Computed values

formula & symmetry & theory & result \\
\hline
CrCmS$_{3}$ & Pnma, No. 62 & r²SCAN & mean Bader charge (Cr) 1.39 e; mean Bader charge (Cm) 1.86 e; mean Bader charge (S) -1.09 e \\
CdTlKBr$_{4}$ & P2$_{1}$/m, No. 11 & r2SCAN+rVV10 & mean Bader charge (K) 0.85 e; mean Bader charge (Tl) 0.72 e; mean Bader charge (Cd) 0.98 e; mean Bader charge (Br) -0.64 e \\
Co$_{3}$CrTa$_{2}$ & R$\bar{3}$m, No. 166 & r²SCAN & mean Bader charge (Ta) 0.86 e; mean Bader charge (Cr) 0.20 e; mean Bader charge (Co) -0.64 e \\
GaNiHf$_{4}$ & I422, No. 97 & r²SCAN & mean Bader charge (Hf) 0.75 e; mean Bader charge (Ni) -1.47 e; mean Bader charge (Ga) -1.53 e \\
In$_{4}$NiEu & Cmcm, No. 63 & r²SCAN & mean Bader charge (Eu) 1.24 e; mean Bader charge (Ni) -0.65 e; mean Bader charge (In) -0.15 e \\
Ni$_{9}$Ti$_{2}$As & P4/mmm, No. 123 & r²SCAN & mean Bader charge (Ti) 1.46 e; mean Bader charge (Ni) -0.30 e; mean Bader charge (As) -0.22 e \\
InNi$_{2}$Ca$_{2}$ & Immm, No. 71 & r²SCAN & mean Bader charge (Ca) 1.30 e; mean Bader charge (Ni) -0.99 e; mean Bader charge (In) -0.62 e \\
Tl$_{4}$Y$_{5}$Li$_{4}$ & I4/m, No. 87 & r²SCAN & mean Bader charge (Li) 0.84 e; mean Bader charge (Y) 1.41 e; mean Bader charge (Tl) -2.60 e \\
CrMn$_{5}$O$_{8}$ & C2/m, No. 12 & r2SCAN+U & mean Bader charge (Mn) 1.69 e; mean Bader charge (Cr) 1.86 e; mean Bader charge (O) -1.29 e \\
MnMoTa$_{2}$ & Pmma, No. 51 & r²SCAN & mean Bader charge (Ta) 0.65 e; mean Bader charge (Mo) -0.62 e; mean Bader charge (Mn) -0.68 e \\
Cr$_{3}$Se$_{3}$S & Cm, No. 8 & r²SCAN & mean Bader charge (Cr) 1.24 e; mean Bader charge (Se) -0.91 e; mean Bader charge (S) -1.00 e \\
barium hexafluorozirconate (BaZrF$_{6}$) & P2$_{1}$/c, No. 14 & r²SCAN & mean Bader charge (Ba) 1.78 e; mean Bader charge (Zr) 2.87 e; mean Bader charge (F) -0.77 e \\
Ca3Nb4O12F2 & R-3m & r²SCAN & mean Bader charge (Ca) 1.68 e; mean Bader charge (Nb) 2.93 e; mean Bader charge (O) -1.26 e; mean Bader charge (F) -0.83 e \\
YbRe2O8 & P-3m1 & r2SCAN+rVV10 & mean Bader charge (Yb) 1.95 e; mean Bader charge (Re) 2.91 e; mean Bader charge (O) -0.97 e \\
Mg4RhPtIn2 & P-6m2 & r²SCAN & mean Bader charge (Mg) 1.50 e; mean Bader charge (Rh) -2.79 e; mean Bader charge (Pt) -2.93 e; mean Bader charge (In) -0.15 e \\
AgMgBa & P$\bar{6}$2m, No. 189 & r²SCAN & mean Bader charge (Ba) 1.10 e; mean Bader charge (Mg) 0.74 e; mean Bader charge (Ag) -1.83 e \\
ZnAu$_{3}$Zr & C2/m, No. 12 & r²SCAN & mean Bader charge (Zr) 1.81 e; mean Bader charge (Au) -0.77 e; mean Bader charge (Zn) 0.49 e \\
CsLiCdBr4 & P21/m & r2SCAN+rVV10 & mean Bader charge (Cs) 0.86 e; mean Bader charge (Li) 0.89 e; mean Bader charge (Cd) 1.03 e; mean Bader charge (Br) -0.69 e \\
PtCoSi$_{4}$ & R$\bar{3}$m, No. 166 & r²SCAN & mean Bader charge (Co) -1.00 e; mean Bader charge (Pt) -2.09 e; mean Bader charge (Si) 0.77 e \\
kingstonite (Rh$_{3}$S$_{4}$) & - & r²SCAN & mean Bader charge (Rh) 0.45 e; mean Bader charge (S) -0.34 e \\
ZrMgY$_{2}$N & P4/mmm, No. 123 & r²SCAN & mean Bader charge (Y) 1.24 e; mean Bader charge (Mg) 0.12 e; mean Bader charge (Zr) -0.52 e; mean Bader charge (N) -2.09 e \\
CrK$_{2}$S$_{4}$ & Pnma, No. 62 & r2SCAN+rVV10 & mean Bader charge (K) 0.84 e; mean Bader charge (Cr) 1.35 e; mean Bader charge (S) -0.76 e \\
HgCs$_{2}$TeBr$_{6}$ & Fm$\bar{3}$m, No. 225 & r2SCAN+rVV10 & mean Bader charge (Cs) 0.88 e; mean Bader charge (Hg) 0.33 e; mean Bader charge (Te) 1.06 e; mean Bader charge (Br) -0.53 e \\
MgNb5Ru6 & Immm & r²SCAN & mean Bader charge (Mg) 1.59 e; mean Bader charge (Nb) 1.15 e; mean Bader charge (Ru) -1.22 e \\